First-principles data

| Compound | Space group | Case | Functional | Remark | Result | expt. |
|---|---|---|---|---|---|---|
| Lu5Si3 | P6_3/mcm | - | DFT (PBE) | - | formation enthalpy -0.69 eV per atom | - |
| CuAg3Au4 | I4/mmm | - | DFT (r2SCAN) | - | position of the reflectivity dip 440 nm; reflectance at the dip minimum 43 % | - |
| BiGa2OF7 | Imm2 | - | hybrid DFT (HSE06) | - | calculated Eg^dir 6.02 eV; calculated E_gap with SO coupling 5.26 eV; calculated smallest direct gap including spin–orbit coupling (SOC) 5.38 eV | - |
| strontium lutetium oxide (SrLu2O4) | Pnma | (001) facet, terminated by O over O and Sr | DFT (r2SCAN) | - | displacement of surface oxygen atoms away from the middle of the slab -0.19 Å | - |
| LiSmS2 | R-3m | - | hybrid DFT (HSE06) | 4f levels left out | calculated electronic band gap 2.69 eV | - |
| Ca2PtP | Amm2 | - | DFT (r2SCAN) | - | rigidity modulus 30.2 GPa; E-modulus 78.2 GPa; Poisson ratio (ν) 0.30; D_calc 5.54 g/cm3; bulk modulus (K) 61.9 GPa; universal anisotropic index 0.93 | - |
| NiI2F2 | Cmmm | - | r2SCAN+U+rVV10 | - | bare Drude plasma energy 4.70 eV; minimum principal-axis bare plasma energy ħω_p,min 2.23 eV; lowest-energy plasmon 5.15 eV; plasmonic figure of merit −ε′/ε″ at 633 nm 1.3; total solar absorptance of an opaque surface 54 % | - |
| Ta2Mo4Ga3C3 | C2/c | - | DFT (r2SCAN) | - | Ta-site Vzz 5.75 ×10²¹ V/m²; electric field gradient asymmetry η at the tantalum nucleus 0.19; size of the Ta NMR quadrupolar coupling CQ 441 MHz; frequency of the uppermost Ta NQR line 94.1 MHz | - |
| Tl2BiP2S7 | C2/c | - | r2SCAN+rVV10 | - | Pugh's ratio B/G 2.30; longitudinal wave velocity 2.66 km s⁻¹; shear wave velocity 1.39 km s⁻¹; average sound velocity 1.56 km s⁻¹; ΘD 158 K; minimal lattice thermal conductivity (k_min) 0.35 W/mK | - |
| rock-salt vanadium nitride | - | - | DFT (r2SCAN) | - | Weiss temperature -595 K | - |
| ScAl3 | R-3m | - | HISS+SOC | - | calculated electronic band gap 0.00 eV | - |
| Pb4SnTe5 | R-3m | (0001) biaxial strain, ε∥ = -3%, ε⊥ = 0 | hybrid DFT (HSE06) | - | calculated minimum vertical band gap 0.777 eV | Pb0.8Sn0.2Te (alloy, Fm-3m): band gap = 0.21 eV (300 K, p-type, electrolyte contact, near-surface region, capacitance-voltage extrapolation) |